When monoclinic Br2CeCl6Tl3 (P2/m, No. 10) is calculated with r²SCAN+rVV10, the energy above the convex hull is 81 meV/atom, the E_coh is 3.35 eV atom⁻¹, the density ρ is 4.67 g/cm³ and the formation energy with SOC is -1.460 eV atom⁻¹. When monoclinic AgOPt3 (P2_1/c, No. 14) is calculated with DFT-r2SCAN, the density ρ is 16.16 g/cm³, the formation energy with respect to competing phases is 77 meV/atom, the E_coh is 4.71 eV atom⁻¹ and the electronic density of states at the Fermi level N(E_F) is 0.88 per eV per atom. We ran PBEsol+DMFT on NbPt2 (Fd-3m) and found that its long-time d-shell moment in the paramagnet (maximum over sites) is 0.329 Bohr magnetons, its largest unscreened (instantaneous) d-shell local moment is 1.800 Bohr magnetons and its quasi-particle mass in units of the bare band mass is 1.169. We ran PET-OMat-S (machine-learned potential) on triclinic As2BiSn4 (P1, No. 1) and found that its volume per atom is 31.7 Å^3/atom. When orthorhombic Ag6La5Sr (Cmmm, No. 65) is calculated with DFT-r2SCAN, the resistivity × MFP, worst axis is 20.9 ×10⁻¹⁶ Ω m². When V(S) in orthorhombic BaS3Sn (Pnma, No. 62) (4c site at fractional coordinates (0.34, 0.25, 0.5), growth optimized for forming this defect) is calculated with r²SCAN+rVV10 with HSE06 band edges, the defect formation energy of the +2 charge state for E_F at the valence band edge is -1.07 eV and the defect formation energy of the 0 charge state for E_F at the valence band edge is 1.42 eV. When hexagonal NiScSi (P-62m, No. 189) is calculated with DFT-r2SCAN, the net spin moment is 0.00 μB per atom. When tetragonal AgAl4CuNi6 (I4/mmm, No. 139) is calculated with PET-OMat-S (machine-learned potential), the Hill-averaged shear modulus G_H is 41.98 GPa, the E_VRH is 115.3 GPa, the highest zone-center phonon frequency of the computed cell is 362.2 cm⁻¹, the energy of mixing ΔE_mix (reference states: Ni3CuAl2 and Ni3AgAl2, both in space group P4/mmm) is 21.26 meV/atom, the Poisson's ratio (Hill) is 0.374 and the longitudinal sound speed in the polycrystalline material is 5.404 km s⁻¹.